DFT results

Q: What does SevenNet-l3i5 (machine-learned potential) give for Ti2RuMo (space group P4/mmm)?
A: The bulk modulus is 189 GPa.

Task: estimate the hybrid DFT (HSE06) result for Ba2I2Pt (space group Pnma).
Answer: calculated band gap 2.5 eV

Q: What does DFT (LDA) give for calcium cyanamide (CaCN2) (space group R-3m)?
A: The shear modulus (Hill average) is 16.59 GPa, the Young's modulus (Hill average) is 46.70 GPa, the elastic constant C11 is 112.4 GPa, the elastic constant C12 is 44.88 GPa and the elastic constant C13 is 65.87 GPa.

Task: estimate the DFT (r2SCAN) result for the (111) surface of Li2CuSn (space group F-43m).
Answer: surface energy 0.7 J/m²